Calculated properties

When tetragonal La2Fe14C (P4_2/mnm, no. 136) is calculated with r2SCAN, the cell volume per atom is 13.9 Å³/atom.